{"compound": "Co45Fe28Sc5B22 amorphous alloy", "method": "DFT-r2SCAN", "remark": "a learned potential made the glass", "vibrational entropy (300 K) [k_B per atom]": 2.97, "zero-point vibrational energy [meV per atom]": 49.7}
{"compound": "intermetallic V4W3Cr2", "space_group": "C2/m", "method": "DFT-r2SCAN", "energy above the hull (EAH) [meV per atom]": 53, "cohesive energy [eV/atom]": 5.51, "electronic DOS g(EF) [per eV per atom]": 0.73, "unenhanced Sommerfeld coefficient γ [mJ/(mol K²)]": 15.48, "ρ [g/cm³]": 11.61, "formation energy per atom including spin-orbit coupling [eV/atom]": 0.004}
{"compound": "manganese nickel phosphide MnNiP", "space_group": "P-62m", "method": "DFT-r2SCAN", "entropy of lattice vibrations at 50 K [J/(mol K)]": 3.6, "entropy of lattice vibrations at 100 K [J/(mol K)]": 18.9, "entropy of lattice vibrations at 200 K [J/(mol K)]": 52.2, "entropy of lattice vibrations at 298 K [J/(mol K)]": 77.7, "entropy of lattice vibrations at 600 K [J/(mol K)]": 126.9, "entropy of lattice vibrations at 1000 K [J/(mol K)]": 164.4}
{"compound": "VP", "space_group": "I41md", "method": "PBEsol+DMFT", "linear specific heat coefficient γ [mJ/(mol K²)]": 0.576}
{"compound": "cobalt platinum nickel nitride CoPtNi2N", "space_group": "P4/mmm", "method": "PBEsol+DMFT", "remark": "not the ground state", "linear specific heat coefficient γ [mJ/(mol K²)]": 34.490}
{"compound": "intermetallic BaMg9In2", "space_group": "I41/amd", "method": "DFT-r2SCAN", "energy above the hull (EAH) [meV per atom]": 12, "cohesive energy [eV/atom]": 2.02, "electronic DOS g(EF) [per eV per atom]": 0.45, "unenhanced Sommerfeld coefficient γ [mJ/(mol K²)]": 12.8, "ρ [g/cm³]": 3.19}
{"compound": "Ta3V3Si2", "space_group": "R32", "method": "PBEsol+DMFT", "linear specific heat coefficient γ [mJ/(mol K²)]": 38.672}
{"compound": "Li2La2Sb2O", "space_group": "I4/mmm", "method": "DFT-r2SCAN", "energy above the hull (EAH) [meV per atom]": 65, "cohesive energy [eV/atom]": 4.41, "electronic DOS g(EF) [per eV per atom]": 0.011, "unenhanced Sommerfeld coefficient γ [mJ/(mol K²)]": 0.21, "ρ [g/cm³]": 5.44, "formation energy per atom including spin-orbit coupling [eV/atom]": -1.704}